Simulation summary

r²SCAN gives chalcopyrite-type zinc silicon phosphide a frequency of the most intense IR-active phonon of 487 cm⁻¹, an intensity of the strongest infrared line of 638 km/mol, a total IR intensity of 1317 km/mol and a highest polar LO phonon frequency of 511 cm⁻¹. r²SCAN+rVV10 predicts that trigonal CaCd₂Sb₂(101̄1) covered by NaCl-type NaI(100) has a work of separation W_sep of 0.331 J m⁻², a shortest interatomic distance across the interface of 3.15 angstrom and an interfacial dipole shift of -0.563 eV.